Calculated properties

AlB2-type ZrB<sub>2</sub> | DFT-PBEsol | volume of the conventional unit cell 30.15 Å³ | number of atoms in the cell 3
AlInPSb [P3m1, No. 156] | DFT-PBE | volume of the conventional unit cell 111.8 Å³ | number of atoms in the cell 4
PON [Cc, No. 9] | DFT-HSE06 | volume of the conventional unit cell 153.2 Å³ | number of formula units Z 4 | volume per atom 12.77 Å³
AgRbF<sub>2</sub> [I4/mcm, No. 140] | DFT-r2SCAN | volume of the conventional unit cell (16 atoms) 300.6 Å³
Cu<sub>3</sub>KO<sub>4</sub> [P4/mmm, No. 123] | DFT-r2SCAN | volume of the conventional unit cell 115.2 Å³ | number of formula units Z 1 | volume per atom 14.40 Å³
AlGa<sub>6</sub>Sb<sub>7</sub> [R3m, No. 160] | PET-MAD-S 1.6 (machine-learned potential) | volume of the conventional unit cell (hexagonal axes) 1218 Å³ | number of atoms in the cell 42 | volume per atom 28.99 Å³
Zr<sub>4</sub>AsSe<sub>5</sub> [C2/m, No. 12] | DFT-r2SCAN | volume of the conventional unit cell 476.1 Å³ | number of atoms in the cell 20 | volume per atom 23.81 Å³
ZnPtBa<sub>2</sub> [R3m, No. 160] | optB86b-vdW | volume of the conventional unit cell (hexagonal axes, Z = 3) 431.3 Å³ | volume per atom 35.94 Å³
LiPdGaF6 [P-31c] | DFT-r2SCAN | volume of the conventional unit cell (Z = 2) 204.1 Å³
Au<sub>5</sub>Ba [P6/mmm, No. 191] | PET-OMAD-S (machine-learned potential) | volume of the conventional unit cell (Z = 1) 133.6 Å³
Hg<sub>3</sub>S<sub>2</sub>Se [R3m, No. 160] | DFT-PBEsol | volume of the conventional unit cell (hexagonal axes) 476.9 Å³ | number of atoms in the cell 18
TaTiB<sub>3</sub> [Cmcm, No. 63] | DFT-r2SCAN | volume of the conventional unit cell 192.4 Å³ | number of atoms in the cell 20
Ti<sub>2</sub>Si<sub>2</sub>O<sub>7</sub> [C2/m, No. 12] | DFT-r2SCAN | volume of the conventional unit cell 241.8 Å³ | number of formula units Z 2
Y<sub>2</sub>GeS [I4<sub>1</sub>/amd, No. 141] | DFT-r2SCAN | volume of the conventional unit cell (16 atoms) 375.8 Å³ | volume per atom 23.49 Å³
wurtzite AlN [P63mc] | DFT-PBE | volume of the conventional unit cell 42.52 Å³ | number of formula units Z 2
AlAu [Cmcm, No. 63] | DFT-r2SCAN | volume of the conventional unit cell (8 atoms) 134.7 Å³ | volume per atom 16.83 Å³